Q: What does DFT-r2SCAN give for an Ag-for-Hf substitution (Ag_Hf) in a-HfSiO4 (averaged over sites, Fermi level at the valence band maximum, referenced to fcc Ag and hcp Hf) (remark: the same calculation in HSE06 failed its lab check; a learned potential made the glass)?
A: The formation energy in charge state 0 is 12.29 eV, the formation energy in charge state -1 is 12.88 eV, the formation energy in charge state -2 is 14.20 eV and the formation energy in charge state -3 is 15.86 eV.

Task: estimate the DFT-r2SCAN result for an Os-for-Ti substitution (Os_Ti) in a-TiO2 (site-averaged, E_F at the VBM, relative to hcp Os and ω-Ti) (remark: the same calculation in HSE06 failed its lab check; a learned potential made the glass).
Answer: formation energy in charge state +2 4.53 eV, formation energy in charge state +1 5.80 eV, formation energy in charge state 0 7.85 eV, formation energy in charge state -1 10.33 eV and formation energy in charge state -2 12.99 eV